* TiN: the TiN(001) surface with 3 Al added and 1 N removed, structure b004d4: PBEsol energy from the start 1.27 eV
* GaN: GaN with 1 C, 1 Ga and 1 O added, and 2 N removed, in charge state +1, structure a891b7: r²SCAN energy from the start -0.98 eV
* Si: the Si(001) surface with 2 Sn and 2 H added, structure 6077a4: PBEsol energy from the start -0.63 eV
* polar o-HfO2 (+1 Al, −1 Hf, −2 O), q = +1, config. 344163: PBEsol energy from the start -0.25 eV
* Al2O3: the α-Al2O3(0001) surface with 2 F, 2 O and 2 H added, structure 09bb83: PBEsol energy from the start -0.34 eV
* Cu: the Cu(100) surface with 2 Cu and 1 Si added, structure 0613c8: PBEsol energy from the start -0.68 eV
* SiC: 4H-SiC with 2 C and 3 O added, in charge state −1, structure 5bd6dd: PBEsol energy from the start -5.50 eV
* SiO2: α-quartz with 1 F, 1 N and 3 H added, in charge state −1, structure b95be7: PBEsol energy from the start -0.76 eV
* AlN: AlN with 1 C, 1 Si and 2 H added, and 1 Al and 1 N removed, structure 0dec74: PBEsol energy from the start -1.06 eV
* WS2: monolayer WS2 with 1 O and 2 H added, and 2 W removed, structure f2b846: PBEsol energy from the start -1.54 eV
* MgO: MgO with 1 B, 1 C and 1 H added, and 1 O removed, in charge state +2, structure 56b2bd: PBEsol energy from the start 2.85 eV
* Ru: the Ru(0001) surface with 4 N added, structure a89674: PBEsol energy from the start -1.19 eV
* InP: InP with 2 N added, and 2 In and 1 P removed, structure d153d9: r²SCAN energy from the start -0.16 eV